formula & space group & functional & remark & result \\
\hline
CrAs & Pnma & r2SCAN+D4 & in its own antiferromagnetic order & magnetic moment 0.00 μB/formula unit \\
V2Cr2Al5 & Immm & DFT-PBEsol & another spin order may be lower & total magnetic moment 1.79 μB/formula unit \\
CuU$_3$O$_{10}$ & P-1, No. 2 & DFT-r2SCAN & - & net magnetic moment 0.00 μB per formula unit \\
NaSrCa2Nb4O12 & Pmmn & DFT-r2SCAN & - & net moment 0.00 μB/formula unit \\
hexagonal LaBr$_3$ & - & r2SCAN+rVV10 & - & magnetic moment 0.00 μB/formula unit \\
Heusler Mn$_2$VGa & Fm-3m, No. 225 & vdW-DF-cx & - & net magnetic moment 1.95 μB/formula unit \\
K$_2$NaLaTc$_2$O$_{10}$ & P-4m2, No. 115 & r2SCANh & - & magnetic moment 0.00 μB per formula unit \\
MgTiIn2 & P4/mmm & r2SCAN+rVV10 & - & net magnetic moment 0.00 μB per formula unit \\
Mn$_3$HgSe$_2$Te$_2$ & P3m1, No. 156 & DFT-PBEsol & not the ground state & net magnetic moment 14.85 μB per formula unit \\
CoPdCu & Imm2 & DFT (LDA) & another spin order may be lower & total spin moment 1.99 μB/formula unit \\
Sr$_3$Co$_2$O$_8$ & R-3m, No. 166 & r2SCAN+U & - & magnetic moment 0.00 μB/formula unit \\
WMnCd₂O₆ & Fm-3m & PBE+U & - & total magnetic moment per formula unit 0.00 μB \\
MnNiSeS$_3$ & Cm, No. 8 & GAM & another spin order may be lower & magnetic moment 2.67 μB/formula unit \\
quaternary Heusler CrFeCoGa & - & DFT-r2SCAN & - & magnetic moment per formula unit 7.37 μB \\
HgNiO$_2$ & R-3m, No. 166 & r2SCAN+U & - & magnetic moment 0.00 μB/formula unit \\
Rb$_2$CdSiTe$_4$ & I-42m, No. 121 & DFT-r2SCAN & - & magnetic moment per formula unit 0.00 μB \\
CaPd3O4 & Pm-3n & DFT-PBE & - & total spin moment 0.00 μB/formula unit \\
Mg$_2$TiO$_4$ & Pnma, No. 62 & DFT-HSE06 & - & magnetic moment 0.00 μB/formula unit \\
Mg$_2$Pt$_3$O$_8$ & P6$_3$mc, No. 186 & DFT-r2SCAN & - & magnetic moment 0.00 μB/formula unit \\
ZrNI & P4$_2$/nmc, No. 137 & r2SCAN+rVV10 & - & magnetic moment 0.00 μB/formula unit \\
RbKSi$_2$H$_6$ & R-3m, No. 166 & DFT-r2SCAN & - & magnetic moment 0.00 μB per formula unit \\
SrZrSb & I4/mmm, No. 139 & DFT-PBE & - & net magnetic moment 0.00 μB per formula unit \\
La$_2$Cd$_3$Sn$_3$ & R-3m, No. 166 & DFT-PBEsol & - & magnetic moment 0.00 μB/formula unit \\
Li$_2$SrI$_4$ & C2/m, No. 12 & r2SCAN+rVV10 & - & magnetic moment 0.00 μB per formula unit \\
LaPtAgPbSn & P4/nmm, No. 129 & DFT-PBEsol & - & total magnetic moment per formula unit 0.00 μB \\
Ni2PtZn & P4/mmm & DFT-r2SCAN & - & total magnetic moment per formula unit 1.4 μB \\
CuC$_6$N$_2$H$_8$Cl & C2/c, No. 15 & r2SCAN+rVV10 & - & net magnetic moment 0.00 μB/formula unit \\
Ag$_5$Ga & P-62m, No. 189 & r2SCAN+rVV10 & - & total spin moment 0.00 μB/formula unit \\
TlAmBr$_3$ & Cmcm, No. 63 & r2SCAN+rVV10 & - & total magnetic moment per formula unit 7.0 μB \\
Dy$_3$SbO$_6$ & I2$_1$3, No. 199 & DFT-r2SCAN & 4f moments left out & net magnetic moment per formula unit 0.00 μB \\
In$_4$C$_6$Te$_5$ & R3m, No. 160 & r2SCAN+rVV10 & - & net magnetic moment per formula unit 0.00 μB \\
KMoReO6 & F-43m & DFT-r2SCAN & - & net magnetic moment per formula unit 0.00 μB \\